DFT results

We ran PBEsol on Ir5Mg8Ac12 (space group F-43m) and found that its cell volume (100 atoms) is 3018 Å³.

When TcZr (space group Pm-3m) is calculated with r2SCAN, the cell volume (2 atoms) is 35.22 Å³ and the volume per atom is 17.61 Å³.

We ran r2SCAN+D3(BJ) on NbTa3K4O12 (space group Im-3m) and found that its cell volume (40 atoms) is 505.2 Å³.

When Sn2AuAg5 (space group Pmm2) is calculated with PBE, the cell volume (Z = 1) is 155.4 Å³.

When AlHf4N3 (space group P63/mmc) is calculated with PBEsol, the cell volume is 213.3 Å³, the number of formula units Z is 2 and the volume per atom is 13.33 Å³.

We ran PBEsol on SnGaAgO4 (space group I-4) and found that its cell volume is 225.4 Å³ and its number of atoms in the cell is 14.

When V7Ge (space group Pm-3) is calculated with PET-OMat-S (machine-learned potential), the cell volume is 108.1 Å³ and the number of formula units Z is 1.

When CuHg3 (space group I4/mmm) is calculated with HSE06, the cell volume is 161.8 Å³ and the number of atoms in the cell is 8.

We ran r2SCAN on SrMn2As2 (space group I4/mmm) and found that its cell volume is 218.3 Å³ and its number of formula units Z is 2.

We ran LDA on rutile WO2 and found that its cell volume (6 atoms) is 65.01 Å³.

When GeSiC2 (space group R3m) is calculated with PBEsol, the cell volume (hexagonal axes) is 139.5 Å³ and the number of atoms in the cell is 12.

When Sn2Ir2Ba (space group I4/mmm) is calculated with PBE, the cell volume is 243.9 Å³ and the number of formula units Z is 2.

We ran r2SCAN on CdSn2PbS4 (space group P2/m) and found that its cell volume is 192.5 Å³ and its number of atoms in the cell is 8.

We ran PBE on BeTiN2 (space group P3m1) and found that its cell volume (4 atoms) is 35.72 Å³ and its volume per atom is 8.930 Å³.

When RbK3S2O8 (space group P-3m1) is calculated with r2SCAN, the cell volume is 243.5 Å³ and the number of atoms in the cell is 14.

When ZnCaOSe (space group R3m) is calculated with rev-vdW-DF2, the cell volume (hexagonal axes) is 225.4 Å³ and the number of atoms in the cell is 12.

When C15 Mo2Hf is calculated with r2SCAN, the cell volume (Z = 8) is 430.6 Å³.

When GaCsTe2 (space group C2/c) is calculated with r2SCAN, the cell volume is 672.8 Å³ and the number of formula units Z is 4.

When CuAgSb (space group F-43m) is calculated with BEEF-vdW, the cell volume (Z = 4) is 248.1 Å³.

When Si3Ge (space group P-4m2) is calculated with r2SCAN, the cell volume (4 atoms) is 82.91 Å³.

When Pt2MoSe4Te2 (space group C2/m) is calculated with rVV10, the cell volume is 437.8 Å³ and the number of atoms in the cell is 18.

When Ru2HfTiN2 (space group P4mm) is calculated with LDA, the cell volume is 72.00 Å³ and the number of formula units Z is 1.

When Bi2La3Te (space group C2/m) is calculated with r2SCAN, the cell volume (24 atoms) is 865.2 Å³.

When Ru3Al2Ti (space group P4/mmm) is calculated with PBEsol, the cell volume is 81.09 Å³, the number of atoms in the cell is 6 and the volume per atom is 13.51 Å³.